compound	space group	case	theory	result
tin tungsten oxide Sn2WO5	P21/c	neutral O vacancy, 4e site (0.31, 0.11, 0.65), under O-rich conditions	r2SCAN+rVV10	unrelaxed formation energy E_f 5.29 eV; ΔM_net 0.0 μB
strontium indium nitride Sr4In2N	I41/amd	neutral Sr vacancy, 8e site (0, 0.25, 0.13), under Sr-rich conditions	r2SCAN	unrelaxed formation energy E_f 3.19 eV